DFT results

Q: What does r2SCAN+rVV10 give for S-Te-As glass (45 at.% Te and 5 at.% As, balance S) (remark: a learned potential made the glass)?
A: The ρ is 4.21 g/cc.

Task: estimate the a learned potential result for Si22.3Mg16.5Ti2.5O44N14.7 glass.
Answer: ρ 2.787 g/cc, atomic number density ρ0 81.615 atoms/nm³ and average cation CN 4.369

Q: What does r2SCAN+U give for a statistically disordered mixed crystal of Zn(Cr0.75Fe0.25)2O4 (#227)?
A: The mass density is 5.35 g/cc.

Q: What does r2SCAN meta-GGA give for Ni (nickel) (spin-unpolarized)?
A: The mass density is 9.38 g/cc, the E_coh per atom is 4.53 eV atom⁻¹ and the total DOS at the Fermi energy is 3.422 per eV per atom.
Measurements on Ni (Fm-3m) find a density of 8.9 g/cm³ (fibre). Measurements on Ni (fcc, Fm-3m) find a cohesive energy of 102.8 kcal/mol, or 4.458 eV per atom (heat of sublimation).

Task: estimate the r2SCAN meta-GGA result for SnIn4Zn3Ba2 (#115).
Answer: mass density 6.53 g/cc

Q: What does r2SCAN+rVV10 give for SnBeAg2Se4 (#121)?
A: The mass density is 5.68 g/cc, the signed distance to the hull of all other phases (positive above) is 54 meV/atom and the E_coh per atom is 3.46 eV atom⁻¹.

Task: estimate the r2SCAN meta-GGA result for non-crystalline Zr-Ti-Al (24 at.% Ti and 13 at.% Al, balance Zr) (remark: a learned potential made the glass).
Answer: ρ 5.76 g/cc

Q: What does r2SCAN meta-GGA give for Ni5ZrB2 (#11)?
A: The mass density is 8.08 g/cc, the signed distance to the hull of all other phases (positive above) is 110 meV/atom, the E_coh per atom is 5.54 eV atom⁻¹ and the total DOS at the Fermi energy is 0.56 per eV per atom.

Task: estimate the r2SCAN+U result for Mo4O11 (#7).
Answer: mass density 4.00 g/cc

Q: What does r2SCAN+U give for HfVO4 (C2/m)?
A: The mass density is 6.25 g/cc and the signed distance to the hull of all other phases (positive above) is 45 meV/atom.

Q: What does r2SCAN meta-GGA give for CoFe3B3 (#63)?
A: The mass density is 7.11 g/cc, the signed distance to the hull of all other phases (positive above) is 58 meV/atom, the E_coh per atom is 5.53 eV atom⁻¹ and the total DOS at the Fermi energy is 0.55 per eV per atom.

Task: estimate the r2SCAN meta-GGA result for Ta3Sc (#194).
Answer: mass density 12.40 g/cc, signed distance to the hull of all other phases (positive above) 288 meV/atom, E_coh per atom 6.69 eV atom⁻¹ and total DOS at the Fermi energy 0.90 per eV per atom